Calculations on La3Rh7As4 in C2/m with r²SCAN yield a cell volume per atom of 18.1 Å^3/atom.
Calculations on ZnCrSnF6 in Cc with r2SCAN+U yield a dE_g/dP of -47.0 meV/GPa, a calculated band-gap deformation potential dE_g/d ln V of 1.15 eV, a calculated change in the smallest direct energy gap per unit volumetric strain of 1.15 eV, a d ln μ/d ln V of the magnetic moment μ of 0.01 and a B of 24.5 GPa.
With r²SCAN, we obtain for Ba2Ge in Pnma, #62 an E_f of -0.64 eV atom⁻¹.
Calculations on rhombohedral AgScO2(0001) on a cubic ZnSe(110) substrate with r2SCAN+rVV10 yield a work of separation of 1.67 J/m2, a minimum interfacial distance of 1.87 Å and an interface dipole of -2.38 eV.
With r2SCAN+rVV10, we obtain for Ag2MgSiTe4 in I-42m, #121 a √⟨u_c²⟩ of Ag at 298 K of 0.184 Å, a r.m.s. amplitude of thermal vibration of Ag transverse to the c-axis at T = 298 K of 0.188 Å, a √⟨u_c²⟩ of Mg at 298 K of 0.169 Å, a r.m.s. amplitude of thermal vibration of Mg transverse to the c-axis at T = 298 K of 0.145 Å, a √⟨u_c²⟩ of Si at 298 K of 0.115 Å and a r.m.s. amplitude of thermal vibration of Si transverse to the c-axis at T = 298 K of 0.117 Å.
Calculations on Cs2F6FeK in Fm-3m, #225 with r2SCAN+U yield an average QTAIM atomic volume of Cs of 33.7 Å3, an average QTAIM atomic volume of K of 17.9 Å3, an average QTAIM atomic volume of Fe of 7.2 Å3 and an average QTAIM atomic volume of F of 15.4 Å3.
Calculations on BiNi2O6Sc in R3, #146 (calculated at 300 K) with r2SCAN+U yield a cutoff frequency for 50% of the phonon heat transport of 55 1/cm and a cutoff frequency for 90% of the phonon heat transport of 106 1/cm.
With MACE-MPA-0 (machine-learned potential), we obtain for ordered Mg0.5Zn0.5O in I-42d, #122 a highest phonon frequency at q = 0 for the cell used in the calculation of 503.0 1/cm.
Calculations on Au9Ca3Ga2 in Pnnm, #58 with r²SCAN yield a partial DOS of Ca 3d states at E_F per eV and Ca atom of 0.28, a partial DOS of Au 5d states at E_F per eV and Au atom of 0.071, a partial DOS of Ga 4s states at E_F per eV and Ga atom of 0.079 and a partial DOS of Ga 4p states at E_F per eV and Ga atom of 0.55.
With r2SCAN+rVV10, we obtain for La6MnBr10 in P-1 a maximum spin moment within an atomic sphere of 3.25 μ_B.
Calculations on GeS4Sr3 in Pmn21, #31 with r2SCAN+rVV10 and r2SCAN yield a Raman shift of the strongest line of 271 1/cm, a strongest Raman peak area as % of total spectral area of 21, a Raman scattering efficiency S of the strongest mode of 700 ×10⁻⁹ per cm per sr, a total Raman scattering efficiency S of 3300 ×10⁻⁹ per cm per sr and an average electronic dielectric constant of 5.21.
With r²SCAN, we obtain for Bi2LiPt in P-3m1, #164 a nearest-neighbour Li–Pt distance of 2.79 Å and a nearest-neighbour Pt–Bi distance of 2.82 Å.
With GW (G0W0@r2SCAN), we obtain for BeMg3S2Se2 in R3m a calculated minimum direct band gap of 4.554 eV.
With r²SCAN, we obtain for Li2CaHfSe4 in P2/m a b-axis hole mass m_h,b of 0.33 m₀, a m* of holes at 12° from the c-axis of 1.0 m₀ and an effective hole mass along a direction tilted 12° from the normal to the b–c plane of 2.1 m₀.
With r²SCAN, we obtain for Be2NbZr in Amm2, #38 a modulus of elasticity in shear of 57 GPa and a tensile modulus of 148 GPa.
With r2SCAN+SOC, we obtain for Cd3Zr2 in P4/nmm, #129 an E_f of -0.14 eV atom⁻¹.
With r²SCAN, we obtain for Al2Au4Mn in I4/mmm, #139 an E_f of -0.31 eV atom⁻¹.
Calculations on GaO6SbTi in P42nm, #102 with r²SCAN yield an elastic stiffness C11 of 284 GPa, an elastic stiffness C12 of 180 GPa, an elastic stiffness C13 of 159 GPa, an elastic stiffness C33 of 460 GPa, an elastic stiffness C44 of 117 GPa and an elastic stiffness C66 of 216 GPa.
Calculations on orthorhombic SiAs2 in Pbam with r2SCAN with spin–orbit coupling (remark: The undoped crystal's own electrons and holes change the coefficient by 10 μV/K or more up to 10¹⁸ per cm³ at 900 K, and the second set's often at heavier doping and lower temperature too. Those values hang on the gap, and on giving electrons and holes the same relaxation time. r2SCAN usually makes a gap too narrow. HSE06 gives these bands a gap of 1.50 eV) yield a thermoelectric power of the undoped crystal parallel to the a axis at 600 K of 630 μV K⁻¹, a thermoelectric power of the undoped crystal parallel to the a axis at 900 K of 354 μV K⁻¹, a S_c (undoped, 600 K) of -811 μV K⁻¹ and a S_c (undoped, 900 K) of -544 μV K⁻¹.
Calculations on hole-type charge carriers in BiCa3P in Pnma, #62 with r2SCAN with spin–orbit coupling (remark: The undoped crystal's own electrons and holes change the coefficient by 10 μV/K or more up to 10¹⁸ per cm³ at 900 K, and the second set's often at heavier doping and lower temperature too. Those values hang on the gap, and on giving electrons and holes the same relaxation time. r2SCAN usually makes a gap too narrow) yield a (S²σ/τ)_max at T = 300 K of 4.1 ×10¹⁰ W/(m K² s), a (S²σ/τ)_max at T = 600 K of 11 ×10¹⁰ W/(m K² s) and a (S²σ/τ)_max at T = 900 K of 15 ×10¹⁰ W/(m K² s).
With r²SCAN, we obtain for KPb2Pd2 in I4/mmm, #139 a cell volume per atom of 27.1 Å^3/atom.
Calculations on the potassium self-interstitial (K_{i}) in CdK2O2 in Pbcn, #60 with DD-RSH-CAM yield a trap level E_t − E_v (+1/0) of 4.27 eV and a trap depth E_c − E_t (+1/0) of 0.06 eV.
With HSE, we obtain for yttrium sesquiselenide in C2/m, #12 a calculated minimum direct band gap of 2.50 eV, a calculated band gap in the presence of spin-orbit coupling of 1.84 eV and a calculated spin-orbit-corrected direct band-gap energy of 2.47 eV.
With r2SCAN+rVV10 shifted to the HSE06 gap, we obtain for C14H6Ag2N2O10U in P-1, #2 a refractive index at 589 nm in a direction 26° from the b axis of 1.69, a refractive index at 32° from [001] at a wavelength of 589 nm of 1.94 and a 589 nm refractive index along an indicatrix axis inclined at 50° to a of 2.02.